DFT results

Cu$_{2}$BaSb$_{3}$ (I4/mmm, No. 139) by r2SCAN+rVV10 -> energy above hull 78 meV/atom, cohesive energy 3.53 eV/atom, states at Fermi level 0.24 per eV per atom, unenhanced Sommerfeld coefficient 3.36 mJ/(mol K²), density 7.08 g/cm³, formation energy with spin-orbit coupling -0.385 eV/atom
stannite ZnCu$_{2}$SiTe$_{4}$ by r2SCAN+rVV10, harmonic, at constant volume -> harmonic heat capacity at 298 K by r2SCAN 188.8 J/(mol K)
Zn$_{5}$Ru (Immm, No. 71) by r2SCAN meta-GGA -> energy above hull 28 meV/atom, cohesive energy 2.41 eV/atom, states at Fermi level 0.31 per eV per atom, unenhanced Sommerfeld coefficient 4.32 mJ/(mol K²), density 8.73 g/cm³
LaPdAuIn2 (P4/nmm) by r2SCAN meta-GGA -> energy above hull 38 meV/atom, cohesive energy 3.97 eV/atom, states at Fermi level 0.59 per eV per atom, unenhanced Sommerfeld coefficient 7.00 mJ/(mol K²), density 9.46 g/cm³, formation energy with spin-orbit coupling -0.730 eV/atom
Au$_{5}$Cu$_{5}$La$_{2}$ (Pmmm, No. 47) by r2SCAN meta-GGA -> energy above hull 78 meV/atom, cohesive energy 4.10 eV/atom, states at Fermi level 0.48 per eV per atom, unenhanced Sommerfeld coefficient 13.6 mJ/(mol K²), density 11.88 g/cm³, formation energy with spin-orbit coupling -0.418 eV/atom
Ga$_{5}$Rh$_{4}$Nb (P4/mmm, No. 123) by r2SCAN meta-GGA -> energy above hull 25 meV/atom, cohesive energy 4.88 eV/atom, states at Fermi level 0.30 per eV per atom, unenhanced Sommerfeld coefficient 7.2 mJ/(mol K²), density 10.05 g/cm³
Ni$_{3}$ScGe$_{2}$ (P6$_{3}$/mmc, No. 194) by r2SCAN meta-GGA -> energy above hull 40 meV/atom, cohesive energy 4.83 eV/atom, states at Fermi level 0.56 per eV per atom, unenhanced Sommerfeld coefficient 7.86 mJ/(mol K²), density 7.33 g/cm³
Rh$_{5}$Y$_{2}$As$_{2}$ (P4/mmm, No. 123) by r2SCAN meta-GGA -> energy above hull 48 meV/atom, cohesive energy 5.43 eV/atom, states at Fermi level 0.46 per eV per atom, unenhanced Sommerfeld coefficient 9.72 mJ/(mol K²), density 9.10 g/cm³
Al$_{3}$Dy$_{2}$Si$_{2}$ (C2/m, No. 12) by r2SCAN meta-GGA -> energy above hull 0.0 meV/atom, states at Fermi level 0.27 per eV per atom, unenhanced Sommerfeld coefficient 4.48 mJ/(mol K²), density 5.81 g/cm³
RhFeSe$_{2}$ (P-4m2, No. 115), atomically thin sheet, 2 layers thick by PBEsol+DMFT -> electronic heat capacity coefficient γ 5.432 mJ/(mol K²)
AgMgC$_{2}$O$_{6}$ (P-1, No. 2) by r2SCAN meta-GGA -> vibrational entropy (50 K) 10 J/(mol K), vibrational entropy (100 K) 40 J/(mol K), vibrational entropy (200 K) 107 J/(mol K), vibrational entropy (298 K) 163 J/(mol K), vibrational entropy (600 K) 290 J/(mol K), vibrational entropy (1000 K) 402 J/(mol K)
ZnIrY$_{2}$C (P4/mmm, No. 123) by r2SCAN meta-GGA -> energy above hull 63 meV/atom, cohesive energy 5.48 eV/atom, states at Fermi level 0.55 per eV per atom, unenhanced Sommerfeld coefficient 6.45 mJ/(mol K²), density 7.77 g/cm³, formation energy with spin-orbit coupling -0.592 eV/atom
AlTiHf$_{2}$C$_{4}$ (Pmmm, No. 47) by PET-OMAD-S (machine-learned potential) -> lowest optical phonon at the zone centre (negative if imaginary) 111.2 cm⁻¹, mean linear thermal expansion coefficient at 300 K 8.438 10⁻⁶/K, mean Grüneisen parameter at 300 K 2.072, heat capacity at constant pressure at 300 K 154.64 J/(mol K), entropy at 298.15 K 151.44 J/(mol K)
Ni$_{17}$LaCa (R3m, No. 160) by r2SCAN meta-GGA -> energy above hull 20 meV/atom, cohesive energy 4.56 eV/atom, states at Fermi level 0.96 per eV per atom, unenhanced Sommerfeld coefficient 42.9 mJ/(mol K²), density 8.19 g/cm³
Sb$_{4}$S$_{3}$ (R-3m, No. 166) by r2SCAN+rVV10 -> energy above hull 77 meV/atom, cohesive energy 3.07 eV/atom, states at Fermi level 0.09 per eV per atom, unenhanced Sommerfeld coefficient 1.40 mJ/(mol K²), density 5.23 g/cm³, formation energy with spin-orbit coupling -0.143 eV/atom
Sr2YMnS5 (Cmc21) by r2SCAN meta-GGA -> vibrational entropy (50 K) 34.2 J/(mol K), vibrational entropy (100 K) 104.4 J/(mol K), vibrational entropy (200 K) 220.5 J/(mol K), vibrational entropy (298 K) 301.5 J/(mol K), vibrational entropy (600 K) 452.7 J/(mol K), vibrational entropy (1000 K) 566.1 J/(mol K)